{"compound": "NbInF₈", "space_group": "#38", "method": "G0W0+BSE", "EB of the lowest-lying direct exciton [eV]": 1.589, "energy of the first bright exciton [eV]": 5.998, "energy at which optical absorption first reaches 10 per micrometre [eV]": 6.014, "spectral reflectance at 589 nm [%]": 5.666, "n at 589 nm": 1.625}
{"compound": "Fe₅Hf", "space_group": "#216", "method": "DFT-LDA", "mean density of states in a window of roughly ±0.2 eV centred on EF [states/eV per atom]": 1.195, "spin polarization ratio near the Fermi energy [%]": -31.23, "Hill shear modulus [GPa]": 92.73, "VRH-averaged elastic modulus E [GPa]": 241.8, "C11 [GPa]": 306.1, "C12 [GPa]": 155.3}
{"compound": "scheelite-type strontium molybdate", "space_group": "#88", "method": "DFT (PBEsol)", "cell parameter a [Å]": 5.382, "c-axis lattice parameter [Å]": 11.903, "lab value": "a = 5.38, c = 11.98 Å (H0_4 type)"}
{"compound": "PaHI₂", "space_group": "#160", "method": "r2SCAN+rVV10", "volume per atom [Å^3/atom]": 27}